Simulation summary

## FeB-type HfB in Pnma
r2SCAN results
rate of change of the top mode's frequency with pressure: 4.0 cm-1/GPa
Grüneisen parameter of the highest-frequency mode: 1.25
γ$_{min}$ for phonon modes with ω ≥ 50 cm-1: 1.1
K: 202 GPa

## InGa3Sb4 in P-43m
r2SCAN+rVV10 results
rate of change of the top mode's frequency with pressure: 5.3 cm-1/GPa
Grüneisen parameter of the highest-frequency mode: 1.30
γ$_{min}$ for phonon modes with ω ≥ 50 cm-1: -1.9
K: 53 GPa

## YPO$_{4}$·2H$_{2}$O in C2/c, #15
r2SCAN+rVV10 results
rate of change of the top mode's frequency with pressure: -16.9 cm-1/GPa
Grüneisen parameter of the highest-frequency mode: -0.39
γ$_{min}$ for phonon modes with ω ≥ 50 cm-1: -2.0
K: 77 GPa

## normal spinel zinc ferrite
r2SCAN+U results
rate of change of the top mode's frequency with pressure: 5.0 cm-1/GPa
Grüneisen parameter of the highest-frequency mode: 1.38
γ$_{min}$ for phonon modes with ω ≥ 50 cm-1: 0.0
K: 185 GPa
observed: bulk modulus = 174.8 GPa (franklinite, adiabatic, ultrasonic)

## V$_{2}$B$_{3}$ in Cmcm, #63
r2SCAN results
rate of change of the top mode's frequency with pressure: 4.2 cm-1/GPa
Grüneisen parameter of the highest-frequency mode: 1.31
γ$_{min}$ for phonon modes with ω ≥ 50 cm-1: 1.09
K: 291 GPa

## B2 HfRu in Pm$\bar{3}$m, #221
r2SCAN results
rate of change of the top mode's frequency with pressure: 1.8 cm-1/GPa
Grüneisen parameter of the highest-frequency mode: 2.20
γ$_{min}$ for phonon modes with ω ≥ 50 cm-1: 2.2
K: 210 GPa

## HoMn$_{6}$Sn$_{6}$ in P6/mmm, #191
r2SCAN results
rate of change of the top mode's frequency with pressure: 6.2 cm-1/GPa
Grüneisen parameter of the highest-frequency mode: 1.56
γ$_{min}$ for phonon modes with ω ≥ 50 cm-1: 1.1
K: 63 GPa

## CdCrO4 in Cmcm
r2SCAN results
rate of change of the top mode's frequency with pressure: 2.8 cm-1/GPa
Grüneisen parameter of the highest-frequency mode: 0.15
γ$_{min}$ for phonon modes with ω ≥ 50 cm-1: -2.2
K: 53 GPa

## Sr$_{4}$HfO$_{6}$ in R$\bar{3}$c, #167
r2SCAN results
rate of change of the top mode's frequency with pressure: 5.0 cm-1/GPa
Grüneisen parameter of the highest-frequency mode: 0.76
γ$_{min}$ for phonon modes with ω ≥ 50 cm-1: 0.6
K: 95 GPa

## Sc4ZrN4 in I4/m
r2SCAN results
rate of change of the top mode's frequency with pressure: 3.5 cm-1/GPa
Grüneisen parameter of the highest-frequency mode: 1.14
γ$_{min}$ for phonon modes with ω ≥ 50 cm-1: 0.88
K: 176 GPa

## CrP2Se6 in R3
r2SCAN+rVV10 results
rate of change of the top mode's frequency with pressure: -5.6 cm-1/GPa
Grüneisen parameter of the highest-frequency mode: -0.22
γ$_{min}$ for phonon modes with ω ≥ 50 cm-1: -0.22
K: 20 GPa

## quadruple perovskite calcium copper ruthenate
r2SCAN results
rate of change of the top mode's frequency with pressure: 4.8 cm-1/GPa
Grüneisen parameter of the highest-frequency mode: 1.87
γ$_{min}$ for phonon modes with ω ≥ 50 cm-1: -0.79
K: 237 GPa